With r2SCAN, we obtain for CaRhGe [P21/c] a principal component of the electric field gradient at the germanium site of -9.04 ×10²¹ V/m², an EFG asymmetry parameter η at the Ge site of 0.96, an absolute value of the nuclear quadrupole coupling constant of germanium of 42.8 MHz and a highest-frequency Ge NQR line of 6.57 MHz.
With r2SCAN+rVV10, we obtain for 2H-VSe2 [P63/mmc] a principal component of the electric field gradient at the vanadium site of -5.52 ×10²¹ V/m², an EFG asymmetry parameter η at the V site of 0.00, an absolute value of the nuclear quadrupole coupling constant of vanadium of 6.94 MHz, a highest-frequency V NQR line of 1.49 MHz, a principal component of the electric field gradient at the selenium site of -9.75 ×10²¹ V/m² and an EFG asymmetry parameter η at the Se site of 0.00.